DFT results

## barium phosphide (BaP2) in P21/c
r2SCAN + SOC results
hole-band spin splitting: 0.00 meV
coefficient α of the SOC-induced valence-band spin splitting: 0.00 eV Å
CB spin splitting: 0.00 meV
CB spin-splitting coefficient α: 0.00 eV Å

## HgGeS in P21/m, (10-2) surface
r2SCAN+rVV10 results
specific surface energy: 0.30 J/m2

## C5H8NO3PTe in P21/c
rVV10 results
remark: doubtful
electron band mass: 8.93 m_0

## Ti3Pd3GeSi2 in P-62m
PBEsol+DMFT results
long-time d-shell moment in the paramagnet (maximum over sites): 0.141 μB
largest unscreened (instantaneous) d-shell local moment: 1.635 μB
QP mass enhancement: 1.188